Simulation summary

- C15 ScAl2: DFT-LDA cell volume 414.4 Å³, number of atoms in the cell 24, volume per atom 17.27 Å³
- VHf2NbC4 [Cmmm, #65]: HSE12s unit cell volume (Z = 2) 178.0 Å³
- Ni2GeSi [P2_1/m, #11]: DFT (PBE) conventional cell volume 105.1 Å³, number of formula units Z 2
- MnGeOTe [P2_1/m, #11]: r2SCAN meta-GGA cell volume (8 atoms) 153.2 Å³
- TlH3As4O12 [P1, #1]: r2SCAN meta-GGA volume of the conventional unit cell 251.8 Å³, number of atoms in the cell 20, volume per atom 12.59 Å³
- Mg4HfN4 [Pnnm]: r²SCAN+rVV10 unit cell volume (Z = 4) 468.4 Å³, volume per atom 13.01 Å³
- Zn3P2 (zinc phosphide) [Pn-3m, #224]: PBE+D3(BJ) unit cell volume (Z = 2) 179.7 Å³
- GdMnO3 [Pnma]: DFT (PBEsol) cell volume V (Z = 4) 223.2 Å³, volume per atom 11.16 Å³